First-principles data

Q: What does r2SCAN meta-GGA give for Co2Ni4Cu [R-3m]?
A: The g(E_F) is 0.91 per eV per atom.

Q: What does HSE06 hybrid DFT give for In2BiPO8 [Immm]?
A: The orientationally averaged effective hole mass (harmonic average) is 1.683 m_e.